MgCuPCl (Pmm2, No. 25) | GGA-PBEsol | unit cell volume (4 atoms) 84.41 Å³ | volume per atom 21.10 Å³
Hf$_2$PdH$_2$ (I4/mmm, No. 139) | r²SCAN+SOC | unit cell volume (Z = 2) 124.6 Å³